Calculated properties

r2SCAN+U gives orthorhombic RbCoF₃ (rubidium cobalt fluoride) (space group Cmcm) a ΔE_hull of 9 meV per atom and a density of 4.58 g/cm3. In experiments on RbCoF3 (perovskite (cubic), Pm-3m), the density is 4.757 g/cm³ (295 K, X-ray).